DFT results

* AmBrF (space group P4/nmm): DFT-r2SCAN effective mass of electrons in the (001) plane 0.32 m_0, electron effective mass along c 0.33 m_0
* LiSrYS3 (space group #12): DFT-r2SCAN effective electron mass in the b direction 0.31 m_0, electron effective mass along c 0.40 m_0, electron effective mass perpendicular to the bc plane 0.99 m_0
* BaGdAgSe2S (space group Cmcm): r²SCAN+rVV10 electron effective mass along [100] 0.47 m_0, effective electron mass in the b direction 0.82 m_0, electron effective mass along c 1.1 m_0
* YPSe3S (space group P-1): r²SCAN+rVV10 m_e* at 18° from b 0.50 m_0, effective mass of conduction electrons along a direction inclined 24° to the reciprocal lattice vector a* 0.72 m_0, electron mass 16° off the ab-plane normal 5.8 m_0
* Pr4NdN5 (space group #79): DFT-r2SCAN effective mass of electrons in the (001) plane 0.074 m_0, electron effective mass along c 1.3 m_0
* CrSnTaO6 (space group #163): r²SCAN+U effective mass of electrons in the (001) plane 2.7 m_0, electron effective mass along c 1.9 m_0
* Na2(IO3)(OH) (space group #31): DFT-r2SCAN electron effective mass along [100] 0.90 m_0, electron effective mass along c 1.8 m_0, effective electron mass in the b direction 3.7 m_0
* KBaAu3H6 (space group R3): DFT-r2SCAN effective mass of electrons in the (001) plane 0.55 m_0, electron effective mass along c 1.0 m_0
* Cs2VTe2S (space group C2/m): r²SCAN+rVV10 electron mass 19° off the ab-plane normal 1.2 m_0, effective electron mass at 19° to the a direction 2.7 m_0, effective electron mass in the b direction 5.0 m_0
* C9H9N3O2 (space group P-1): r²SCAN+rVV10 electron mass 14° off the ab-plane normal 1.3 m_0, m_e* (2° from [1−10]) 6.2 m_0
* Fe3(P2O7)2 (space group #1): r²SCAN+U effective electron mass at 11° to the a direction 36 m_0
* C8H12N2NiO4S2 (space group #4): r²SCAN+rVV10 effective electron mass in the b direction 37 m_0
* K(NH3)2Br (space group #15): r²SCAN+rVV10 electron effective mass in a direction tilted 9 degrees from the c axis 0.39 m_0, effective electron mass in the b direction 0.44 m_0, effective mass of conduction electrons along a direction inclined 9° to the reciprocal lattice vector a* 0.48 m_0
* LiAg2ScF6 (space group P21/c): DFT-r2SCAN effective electron mass at 4° to the a direction 0.53 m_0, electron mass 4° off the ab-plane normal 0.54 m_0, effective electron mass in the b direction 0.55 m_0
* Sn4GeS5 (space group I4): DFT-r2SCAN effective mass of electrons in the (001) plane 0.29 m_0, electron effective mass along c 0.41 m_0
* Tl3LaCe2Se6 (space group C2/m): r²SCAN+rVV10 effective electron mass at 3° to the a direction 11 m_0, effective electron mass in the b direction 15 m_0, electron mass 3° off the ab-plane normal 22 m_0
* Rb2BaNb2O7 (space group #12): DFT-r2SCAN electron effective mass along [100] 0.38 m_0, effective electron mass in the b direction 0.44 m_0